{"formula": "RbMnVO4", "sg": "P63", "xc": "r2SCAN+rVV10", "incompressibility [GPa]": 37}
{"formula": "Er-211 (Er211)", "xc": "r2SCAN", "incompressibility [GPa]": 140}
{"formula": "tetragonal Al3Fe4", "sg": "I4/mmm, No. 139", "xc": "r2SCAN", "incompressibility [GPa]": 142}
{"formula": "CaBe2N2", "sg": "I4/mcm", "xc": "r2SCAN", "incompressibility [GPa]": 121}
{"formula": "trigonal In2Ni2Mg", "sg": "P-3m1, No. 164", "xc": "r2SCAN", "incompressibility [GPa]": 98}
{"formula": "monoclinic Ti5Mn3Sr7BaO24", "sg": "Cm, No. 8", "xc": "r2SCAN+U", "incompressibility [GPa]": 183}
{"formula": "Fe6IrGe", "sg": "P4/mmm", "xc": "r2SCAN", "incompressibility [GPa]": 165}
{"formula": "monoclinic Al3Pt2Sr", "sg": "C2/m, No. 12", "xc": "r2SCAN", "incompressibility [GPa]": 105}